DFT results

## Cs₂AgFe₃F₁₂ [No. 2]
r²SCAN+U results
total spin moment per formula unit: 5.00 μB

## Ba₂₆YO₂₆N [No. 225]
r²SCAN0 results
total spin moment per formula unit: 0.00 μB

## TiTaZn₂ [No. 123]
hybrid DFT (HSE06) results
total spin moment per formula unit: 1.04 μB

## MgBeSiS₄ [No. 82]
DFT (r2SCAN) results
total spin moment per formula unit: 0.00 μB

## NiAlTaO₆ [No. 162]
r²SCAN+U results
total spin moment per formula unit: 0.00 μB

## YFe4Ge2 [P42/mnm]
DFT (r2SCAN) results
total spin moment per formula unit: 9.90 μB

## Li₇TaO₆ [No. 2]
r²SCAN+rVV10 results
total spin moment per formula unit: 0.00 μB

## Sr2VGeO6 [Fm-3m]
DFT (r2SCAN) results
remark: another spin order may be lower
total spin moment per formula unit: 1.0 μB

## ZrMn₂Zn₃ [No. 123]
hybrid DFT (HSE06) results
remark: not the ground state
total spin moment per formula unit: 7.94 μB

## FeGeO2 [Cm]
rev-vdW-DF2 results
total spin moment per formula unit: 0.00 μB

## CrWO₃ [No. 167]
DFT (r2SCAN) results
remark: another spin order may be lower
total spin moment per formula unit: 4.68 μB

## bismuth niobate [No. 60]
DFT (r2SCAN) results
total spin moment per formula unit: 0.00 μB

## β-Zn2V2O7 [C2/m]
r²SCAN+U results
total spin moment per formula unit: 0.00 μB

## Lu2Mo3Si4 [P21/c]
DFT (PBE) results
total spin moment per formula unit: 0.00 μB

## Ni₁₄PdPt [No. 38]
DFT (r2SCAN) results
total spin moment per formula unit: 11.13 μB

## ilmenite-type MnGeO3 [R-3]
r²SCAN+rVV10 results
total spin moment per formula unit: 0.00 μB

## AgFeCl₃I [No. 1]
DFT (PBEsol) results
remark: another spin order may be lower
total spin moment per formula unit: 5.00 μB

## K₂Ni₃F₈ [No. 12]
r²SCAN+U results
remark: the magnetic order is undecided
total spin moment per formula unit: 6.00 μB

## Ba₂NiO₄ [No. 139]
DFT (r2SCAN) results
total spin moment per formula unit: 0.74 μB

## Co₂CuAl [No. 225]
hybrid DFT (HSE06) results
remark: another spin order may be lower
total spin moment per formula unit: 3.59 μB

## Na₅Co₄O₉ [No. 12]
r²SCAN+U results
remark: the magnetic order is undecided
total spin moment per formula unit: 1.00 μB

## TmWO₃(PO₄) [No. 6]
r²SCAN+rVV10 results
remark: 4f moments left out
total spin moment per formula unit: 0.00 μB

## K₃NaFe₂O₈ [No. 164]
r²SCAN+U results
total spin moment per formula unit: 0.00 μB

## GaAlSe₂ [No. 160]
optB88-vdW results
total spin moment per formula unit: 0.00 μB

## cerium monosilicide [No. 141]
DFT (r2SCAN) results
total spin moment per formula unit: 0.00 μB

## NaBaBi [No. 189]
HSEsol results
total spin moment per formula unit: 0.00 μB

## Sc₆Se₅S [No. 12]
DFT (r2SCAN) results
total spin moment per formula unit: 0.00 μB

## RbCuCrF₆ [No. 5]
r²SCAN+U results
total spin moment per formula unit: 0.00 μB

## FePt6Hg [P4/mmm]
DFT (LDA) results
remark: another spin order may be lower
total spin moment per formula unit: 4.12 μB

## copper vanadium telluride [No. 215]
hybrid DFT (HSE06) results
total spin moment per formula unit: 0.00 μB

## Cs₂MnHF₅ [No. 107]
DFT (r2SCAN) results
remark: another spin order may be lower
total spin moment per formula unit: 3.00 μB

## FeInV₂O₈ [No. 58]
r²SCAN+U results
remark: the magnetic order is undecided
total spin moment per formula unit: 5.00 μB